{"formula": "Sc2Zr4C3", "sg": "#12", "xc": "optPBE-vdW", "unit-cell volume [Å³]": 313.2, "number of formula units Z": 2}
{"formula": "NbO2F", "sg": "#38", "xc": "SevenNet-0 (machine-learned potential)", "unit-cell volume (Z = 4) [Å³]": 253.4}
{"formula": "Sn3BaS4", "sg": "#6", "xc": "r2SCAN+rVV10", "unit-cell volume [Å³]": 211.0, "number of formula units Z": 1}
{"formula": "Ge2CdZnO4", "sg": "#8", "xc": "PBE", "unit-cell volume (16 atoms) [Å³]": 254.1, "volume per atom [Å³]": 15.88}
{"formula": "Ni2SrSi", "sg": "#59", "xc": "r2SCAN", "unit-cell volume [Å³]": 146.8, "number of atoms in the cell": 8}
{"formula": "Sn2RbBr5", "sg": "#140", "xc": "r2SCAN", "unit-cell volume [Å³]": 1079, "number of atoms in the cell": 32}
{"formula": "rock-salt SrTe", "xc": "r2SCAN+rVV10", "unit-cell volume [Å³]": 296.2, "number of atoms in the cell": 8}
{"formula": "Zn3S2Se", "sg": "#156", "xc": "Stillinger-Weber (force field)", "unit-cell volume [Å³]": 125.2, "number of atoms in the cell": 6}
{"formula": "V16ON", "sg": "#65", "xc": "PET-OMAD-S (machine-learned potential)", "unit-cell volume [Å³]": 437.4, "number of formula units Z": 2, "volume per atom [Å³]": 12.15}
{"formula": "Na3Ti2CoO6", "sg": "C2/m", "xc": "r2SCAN", "unit-cell volume (Z = 2) [Å³]": 250.7, "volume per atom [Å³]": 10.45}
{"formula": "Sn2BiNaO6", "sg": "#123", "xc": "PBEsol", "unit-cell volume [Å³]": 131.4, "number of atoms in the cell": 10, "volume per atom [Å³]": 13.14}
{"formula": "WK2Cl6", "sg": "#225", "xc": "PET-OMAD-S (machine-learned potential)", "unit-cell volume [Å³]": 905.3, "number of atoms in the cell": 36, "volume per atom [Å³]": 25.15}
{"formula": "Ti2SnPb3O9", "sg": "#99", "xc": "PBE", "unit-cell volume [Å³]": 217.1, "number of atoms in the cell": 15}
{"formula": "SnLi2F6", "sg": "#162", "xc": "TM", "unit-cell volume [Å³]": 94.73, "number of formula units Z": 1}
{"formula": "GeSb2Te4", "sg": "R3m", "xc": "optB86b-vdW", "unit-cell volume (hexagonal axes) [Å³]": 653.1, "number of atoms in the cell": 21, "volume per atom [Å³]": 31.10}
{"formula": "Ti13Mn5Cu6O4", "sg": "Cm", "xc": "r2SCAN", "unit-cell volume [Å³]": 726.9, "number of formula units Z": 2}
{"formula": "Ag2CsCl3", "sg": "#71", "xc": "GAM", "unit-cell volume [Å³]": 370.6, "number of formula units Z": 2}
{"formula": "Ga2PtMn", "sg": "#123", "xc": "WC", "remark": "not the ground state", "unit-cell volume [Å³]": 55.48, "number of atoms in the cell": 4}
{"formula": "PbBr2", "sg": "#225", "xc": "PET-OMAD-S (machine-learned potential)", "unit-cell volume [Å³]": 385.0, "number of atoms in the cell": 12, "volume per atom [Å³]": 32.08}
{"formula": "TlF3", "sg": "Pnma", "xc": "r2SCAN", "unit-cell volume (16 atoms) [Å³]": 199.9}
{"formula": "AlBa2P2", "sg": "#36", "xc": "r2SCAN", "unit-cell volume (Z = 4) [Å³]": 612.9}
{"formula": "MoVC", "sg": "#157", "xc": "PET-OMat-S (machine-learned potential)", "unit-cell volume [Å³]": 105.9, "number of formula units Z": 3}
{"formula": "LaBaS2F", "sg": "#129", "xc": "HISS+SOC", "unit-cell volume (Z = 2) [Å³]": 259.7}
{"formula": "NbZrPbSnO6", "sg": "#44", "xc": "SevenNet-l3i5 (machine-learned potential)", "unit-cell volume [Å³]": 292.6, "number of atoms in the cell": 20}